(123) Y3Cu9Al2 surface (space group Immm, No. 71) by r2SCAN meta-GGA → work function 3.8 eV